hexagonal CuS; PET-MAD-S 1.6 (machine-learned potential); unit cell volume 201.4 Å³; number of atoms in the cell 12; volume per atom 16.79 Å³
K2CdSiTe4 in Fmm2, #42; r2SCAN meta-GGA; cell volume V 3214 Å³; number of formula units Z 12; volume per atom 33.48 Å³